DFT results

Formula; Space group; Method; Remark; Result
CrV2O6; Pc, #7; r2SCAN+U shifted to the HSE06 gap; -; "calculated excess of the optical onset over the energy gap 0.04 eV; direct absorption edge (α = 10 μm⁻¹) 2.22 eV; α_dir(589 nm) 3.8 per μm; ideal solar cell efficiency for a 0.5 μm thick absorber with direct absorption only 21.2 %"
I-Cu2WSe4; -; r2SCAN+rVV10 shifted to the HSE06 gap; -; "calculated excess of the optical onset over the energy gap 0.24 eV; direct absorption edge (α = 10 μm⁻¹) 2.49 eV; α_dir(589 nm) 0.00 per μm; ideal solar cell efficiency for a 0.5 μm thick absorber with direct absorption only 16.0 %"
Rb2AgCdF6; I4/mmm; r2SCAN shifted to the HSE06 gap; -; "calculated excess of the optical onset over the energy gap 0.19 eV; direct absorption edge (α = 10 μm⁻¹) 2.53 eV; α_dir(589 nm) 0.00 per μm; ideal solar cell efficiency for a 0.5 μm thick absorber with direct absorption only 11.7 %"
Fe6OF11; Amm2, #38; r2SCAN+U shifted to the HSE06 gap; -; "calculated excess of the optical onset over the energy gap 1.48 eV; direct absorption edge (α = 10 μm⁻¹) 3.42 eV; α_dir(589 nm) 0.038 per μm; ideal solar cell efficiency for a 0.5 μm thick absorber with direct absorption only 3.9 %"
Sc2OBr3; C2/m, #12; r2SCAN+rVV10 shifted to the HSE06 gap; -; "calculated excess of the optical onset over the energy gap 0.27 eV; direct absorption edge (α = 10 μm⁻¹) 1.70 eV; ideal solar cell efficiency for a 0.5 μm thick absorber with direct absorption only 23.8 %"
ScSe2Br2; P-1, #2; r2SCAN+rVV10 shifted to the HSE06 gap; -; "calculated excess of the optical onset over the energy gap 0.17 eV; direct absorption edge (α = 10 μm⁻¹) 2.10 eV; α_dir(589 nm) 11 per μm; ideal solar cell efficiency for a 0.5 μm thick absorber with direct absorption only 16.0 %"
Ba2ScInSe5; Cmc2_1, #36; r2SCAN+rVV10 shifted to the HSE06 gap; -; "calculated excess of the optical onset over the energy gap 0.11 eV; direct absorption edge (α = 10 μm⁻¹) 3.11 eV; α_dir(589 nm) 0.00 per μm; ideal solar cell efficiency for a 0.5 μm thick absorber with direct absorption only 15.8 %"
BaPb2SnBr8; P2/m; r2SCAN shifted to the HSE06 gap + spin-orbit coupling; -; "calculated excess of the optical onset over the energy gap 0.29 eV; direct absorption edge (α = 10 μm⁻¹) 3.22 eV; α_dir(589 nm) 0.00 per μm; ideal solar cell efficiency for a 0.5 μm thick absorber with direct absorption only 7.4 %"
Rb2Co2PaO6; Cm, #8; r2SCAN+U shifted to the HSE06 gap; -; "calculated excess of the optical onset over the energy gap 0.61 eV; direct absorption edge (α = 10 μm⁻¹) 3.33 eV; α_dir(589 nm) 0.00 per μm; ideal solar cell efficiency for a 0.5 μm thick absorber with direct absorption only 4.6 %"
Ca2ZrVO6; P2_1/c, #14; r2SCAN+U shifted to the HSE06 gap; -; "calculated excess of the optical onset over the energy gap 0.26 eV; direct absorption edge (α = 10 μm⁻¹) 2.88 eV; α_dir(589 nm) 0.00 per μm; ideal solar cell efficiency for a 0.5 μm thick absorber with direct absorption only 6.6 %"
Ta2Ni3S8; Pbam, #55; r2SCAN shifted to the HSE06 gap; -; "calculated excess of the optical onset over the energy gap 0.16 eV; direct absorption edge (α = 10 μm⁻¹) 1.45 eV; α_dir(589 nm) 35 per μm; ideal solar cell efficiency for a 0.5 μm thick absorber with direct absorption only 27.1 %"
KCuFeS2; I-4m2, #119; r2SCAN shifted to the HSE06 gap; -; "calculated excess of the optical onset over the energy gap 0.54 eV; direct absorption edge (α = 10 μm⁻¹) 2.79 eV; α_dir(589 nm) 0.00 per μm; ideal solar cell efficiency for a 0.5 μm thick absorber with direct absorption only 6.1 %"
Mn2ThO6; C2/m, #12; r2SCAN+U shifted to the HSE06 gap; -; "calculated excess of the optical onset over the energy gap 0.02 eV; direct absorption edge (α = 10 μm⁻¹) 2.40 eV; α_dir(589 nm) 0.00 per μm; ideal solar cell efficiency for a 0.5 μm thick absorber with direct absorption only 18.0 %"
Al2CrS4; P-1, #2; r2SCAN shifted to the HSE06 gap; -; "calculated excess of the optical onset over the energy gap 0.40 eV; direct absorption edge (α = 10 μm⁻¹) 3.85 eV; α_dir(589 nm) 0.00 per μm; ideal solar cell efficiency for a 0.5 μm thick absorber with direct absorption only 9.5 %"
FrLiCdSe2; I-4m2, #119; r2SCAN+rVV10 shifted to the HSE06 gap; -; "calculated excess of the optical onset over the energy gap 0.06 eV; direct absorption edge (α = 10 μm⁻¹) 3.64 eV; α_dir(589 nm) 0.00 per μm; ideal solar cell efficiency for a 0.5 μm thick absorber with direct absorption only 11.8 %"
BaZr4N6; Cmcm, #63; r2SCAN shifted to the HSE06 gap; -; "calculated excess of the optical onset over the energy gap 0.10 eV; direct absorption edge (α = 10 μm⁻¹) 2.36 eV; α_dir(589 nm) 2.5 per μm; ideal solar cell efficiency for a 0.5 μm thick absorber with direct absorption only 28.0 %"
Sr3Mn2VO9; P2/c, #13; r2SCAN+U shifted to the HSE06 gap; -; "calculated excess of the optical onset over the energy gap 0.05 eV; direct absorption edge (α = 10 μm⁻¹) 1.88 eV; α_dir(589 nm) 18 per μm; ideal solar cell efficiency for a 0.5 μm thick absorber with direct absorption only 31.4 %"
CeTiSbO6; P312, #149; r2SCAN+U shifted to the HSE06 gap; -; "calculated excess of the optical onset over the energy gap 2.59 eV; direct absorption edge (α = 10 μm⁻¹) 5.76 eV; α_dir(589 nm) 0.00 per μm; ideal solar cell efficiency for a 0.5 μm thick absorber with direct absorption only 0.7 %"
LiIn5Cl6; C2/m; r2SCAN+rVV10 shifted to the HSE06 gap; -; "calculated excess of the optical onset over the energy gap 0.89 eV; direct absorption edge (α = 10 μm⁻¹) 2.16 eV; ideal solar cell efficiency for a 0.5 μm thick absorber with direct absorption only 13.2 %"
CeErTe3; Cmcm, #63; r2SCAN+rVV10 shifted to the HSE06 gap; 4f levels left out; "calculated excess of the optical onset over the energy gap 0.73 eV; direct absorption edge (α = 10 μm⁻¹) 2.24 eV; α_dir(589 nm) 6.9 per μm; ideal solar cell efficiency for a 0.5 μm thick absorber with direct absorption only 7.6 %"
ScAlIrO6; P-31c; r2SCAN shifted to the HSE06 gap; -; "calculated excess of the optical onset over the energy gap 0.05 eV; direct absorption edge (α = 10 μm⁻¹) 1.85 eV; α_dir(589 nm) 30 per μm; ideal solar cell efficiency for a 0.5 μm thick absorber with direct absorption only 26.5 %"
Tl3Bi3NpS8; R-3m, #166; r2SCAN+rVV10 shifted to the HSE06 gap; -; "calculated excess of the optical onset over the energy gap 0.49 eV; direct absorption edge (α = 10 μm⁻¹) 2.49 eV; α_dir(589 nm) 3.6 per μm; ideal solar cell efficiency for a 0.5 μm thick absorber with direct absorption only 20.2 %"
LiPaBr4; C2/m, #12; r2SCAN+rVV10 shifted to the HSE06 gap; -; "calculated excess of the optical onset over the energy gap 0.00 eV; direct absorption edge (α = 10 μm⁻¹) 1.87 eV; ideal solar cell efficiency for a 0.5 μm thick absorber with direct absorption only 27.9 %"
C8H9N3O3; P21; r2SCAN+rVV10 shifted to the HSE06 gap; -; "calculated excess of the optical onset over the energy gap 1.16 eV; direct absorption edge (α = 10 μm⁻¹) 4.30 eV; α_dir(589 nm) 0.00 per μm; ideal solar cell efficiency for a 0.5 μm thick absorber with direct absorption only 1.5 %"
Ba2Ca2Bi2Se; I4/mmm, #139; r2SCAN shifted to the HSE06 gap + spin-orbit coupling; -; "calculated excess of the optical onset over the energy gap 0.09 eV; direct absorption edge (α = 10 μm⁻¹) 1.46 eV; α_dir(589 nm) 30 per μm; ideal solar cell efficiency for a 0.5 μm thick absorber with direct absorption only 13.3 %"
HgCd3Te4; I-42m; r2SCAN+rVV10 shifted to the HSE06 gap; -; "calculated excess of the optical onset over the energy gap 0.03 eV; direct absorption edge (α = 10 μm⁻¹) 2.40 eV; α_dir(589 nm) 7.2 per μm; ideal solar cell efficiency for a 0.5 μm thick absorber with direct absorption only 31.6 %"
2H β-GaSe; -; r2SCAN+rVV10 shifted to the HSE06 gap; -; "calculated excess of the optical onset over the energy gap 0.24 eV; direct absorption edge (α = 10 μm⁻¹) 3.55 eV; α_dir(589 nm) 0.95 per μm; ideal solar cell efficiency for a 0.5 μm thick absorber with direct absorption only 17.5 %"
Ba2CoNbO6; I4/mmm, #139; r2SCAN+U shifted to the HSE06 gap; -; "calculated excess of the optical onset over the energy gap 0.07 eV; direct absorption edge (α = 10 μm⁻¹) 2.86 eV; α_dir(589 nm) 0.00 per μm; ideal solar cell efficiency for a 0.5 μm thick absorber with direct absorption only 9.4 %"
K2Ac2RhO7; R-3c, #167; r2SCAN shifted to the HSE06 gap; -; "calculated excess of the optical onset over the energy gap 0.09 eV; direct absorption edge (α = 10 μm⁻¹) 1.43 eV; α_dir(589 nm) 29 per μm; ideal solar cell efficiency for a 0.5 μm thick absorber with direct absorption only 30.5 %"
K2MnNb6Cl18; R-3, #148; r2SCAN+U shifted to the HSE06 gap; -; "calculated excess of the optical onset over the energy gap 0.00 eV; direct absorption edge (α = 10 μm⁻¹) 1.61 eV; α_dir(589 nm) 0.00 per μm; ideal solar cell efficiency for a 0.5 μm thick absorber with direct absorption only 18.7 %"
Sr11InP9; Iba2, #45; r2SCAN+rVV10 shifted to the HSE06 gap; -; "calculated excess of the optical onset over the energy gap 0.11 eV; direct absorption edge (α = 10 μm⁻¹) 2.34 eV; α_dir(589 nm) 0.50 per μm; ideal solar cell efficiency for a 0.5 μm thick absorber with direct absorption only 19.2 %"
CeSnAsN; R-3m, #166; r2SCAN+rVV10 shifted to the HSE06 gap; -; "calculated excess of the optical onset over the energy gap 0.09 eV; direct absorption edge (α = 10 μm⁻¹) 1.12 eV; α_dir(589 nm) 45 per μm; ideal solar cell efficiency for a 0.5 μm thick absorber with direct absorption only 19.6 %"